| formula | space group | functional | interband part of Im ε(ω) at a photon energy of 0.5 eV | interband part of Im ε(ω) at a photon energy of 0.75 eV | interband part of Im ε(ω) at a photon energy of 1 eV | interband part of Im ε(ω) at a photon energy of 1.25 eV | interband part of Im ε(ω) at a photon energy of 1.5 eV | interband part of Im ε(ω) at a photon energy of 2 eV |
|---|---|---|---|---|---|---|---|---|
| IrTi2Zn | P4/mmm, #123 | r2SCAN | 16 | 24 | 35 | 30 | 37 | 25 |
| CuLa2Zn3 | Fmmm, #69 | r2SCAN | 81 | 48 | 40 | 36 | 26 | 14 |